First-principles data

formula & symmetry & method & result \\
\hline
C6ON2S4F & Cmc21 & r²SCAN+rVV10 & volume of the conventional unit cell (56 atoms) 766.6 Å³ \\
ScBiO₃ & Cc, #9 & r²SCAN & volume of the conventional unit cell 550.6 Å³; number of formula units Z 8 \\
Cd₃GaN & Pm3̄m, #221 & PBE & volume of the conventional unit cell (Z = 1) 100.7 Å³ \\
Li₄CuNCl₂ & Immm, #71 & AM05 & volume of the conventional unit cell (16 atoms) 252.2 Å³ \\
K₃Br₂Cl & Cmcm, #63 & r²SCAN & volume of the conventional unit cell 827.6 Å³; number of formula units Z 4 \\
Cs₂KSbI₆ & Fm3̄m, #225 & r²SCAN & volume of the conventional unit cell 2036 Å³; number of formula units Z 4 \\
Hf₂Ta₆MoSn₃ & Cccm, #66 & r²SCAN & volume of the conventional unit cell 905.3 Å³; number of formula units Z 4 \\
CaPb₂F₆ & Immm, #71 & PBEsol & volume of the conventional unit cell (18 atoms) 284.5 Å³ \\